First-principles data

| Formula | Space group | Method | Remark | Result |
|---|---|---|---|---|
| La2CuSi | Pmmm | MACE-MPA-0 (machine-learned potential) | doubtful: it relaxed to a cell whose proportions differ from the given one's by over 8% | volume of the conventional unit cell (4 atoms) 99.83 Å³; volume per atom 24.96 Å³ |
| BaSr2SnN | P4/mmm | LAK | - | volume of the conventional unit cell 156.7 Å³; number of formula units Z 1; volume per atom 31.34 Å³ |
| double perovskite Ba2ScNbO6 | - | SevenNet-0 (machine-learned potential) | - | volume of the conventional unit cell 578.8 Å³; number of formula units Z 4 |
| LaYAl2O6 | P-3m1 | PBEsol | - | volume of the conventional unit cell (Z = 1) 124.9 Å³; volume per atom 12.49 Å³ |
| ScIr7 | Fm-3m | r2SCAN | - | volume of the conventional unit cell 465.0 Å³; number of formula units Z 4 |
| Sn9Si | R3m | GFN1-xTB (tight binding) | - | volume of the conventional unit cell (hexagonal axes) 987.8 Å³; number of atoms in the cell 30 |
| L12 HfPt3 | Pm-3m | PBEsol | - | volume of the conventional unit cell (4 atoms) 63.04 Å³ |
| CuH | P63mc | r2SCAN | - | volume of the conventional unit cell (Z = 2) 31.48 Å³; volume per atom 7.870 Å³ |
| CuGaSi2O6 | R3 | r2SCAN | - | volume of the conventional unit cell (hexagonal axes) 267.1 Å³; number of atoms in the cell 30 |
| NiZr(BO3)2 | R-3 | r2SCAN+U | - | volume of the conventional unit cell (hexagonal axes) 292.8 Å³; number of formula units Z 3 |
| yttrium fluoride | Pnma | PBE | - | volume of the conventional unit cell 205.0 Å³; number of atoms in the cell 16; volume per atom 12.81 Å³ |
| NbRu3O8 | Cmmm | GFN1-xTB (tight binding) | - | volume of the conventional unit cell (Z = 2) 256.5 Å³ |
| RhBO3 | R-3c | r2SCAN | - | volume of the conventional unit cell (hexagonal axes) 270.3 Å³; number of atoms in the cell 30 |
| NiTiN2 | I-42d | r2SCAN | - | volume of the conventional unit cell 180.5 Å³; number of atoms in the cell 16; volume per atom 11.28 Å³ |
| MoAl5 | P6322 | HSE06 | - | volume of the conventional unit cell 181.8 Å³; number of formula units Z 2 |
| W2NbS6 | P-6m2 | rVV10 | - | volume of the conventional unit cell 176.0 Å³; number of atoms in the cell 9 |
| Hf10VSb5 | I422 | r2SCAN | - | volume of the conventional unit cell (32 atoms) 675.8 Å³ |
| tetragonal tungsten(VI) oxide | P4/ncc | PBEsol | - | volume of the conventional unit cell 217.7 Å³; number of atoms in the cell 16 |
| orthorhombic MoRuP | - | r2SCAN | - | volume of the conventional unit cell 161.9 Å³; number of atoms in the cell 12; volume per atom 13.49 Å³ |
| GeSi7C8 | Pm | GFN1-xTB (tight binding) | - | volume of the conventional unit cell 182.6 Å³; number of atoms in the cell 16; volume per atom 11.41 Å³ |
| SrPb3Se4 | Pm-3m | r2SCAN+rVV10 | - | volume of the conventional unit cell 234.2 Å³; number of formula units Z 1; volume per atom 29.28 Å³ |
| Pb2MnO3 | Immm | r2SCAN+rVV10 | not the ground state | volume of the conventional unit cell 183.5 Å³; number of formula units Z 2 |
| sphalerite-type copper(I) fluoride | - | HSE06+D3 | - | volume of the conventional unit cell 111.3 Å³; number of formula units Z 4 |
| Cd4Hg4SSeTe6 | Pmm2 | Stillinger-Weber (force field) | - | volume of the conventional unit cell (16 atoms) 508.7 Å³ |